* CoRhIr (Imm2, No. 44): r2SCAN meta-GGA unscreened plasma energy of free electrons 5.72 eV, least unscreened plasma energy over polarisations 5.02 eV, plasmonic quality −ε1/ε2 at 633 nm 0.42, sunlight absorbed by an opaque piece 25 %, daylight through a 10 nm film 9 %, width of hyperbolic range 0.00 eV
* Cs₂K₂HgSb₂ (R3̄m, No. 166), (112̄0) facet, 6.1 Å film: TM (remark: doubtful: it includes the strain energy of another functional's geometry) surface energy 0.20 J/m²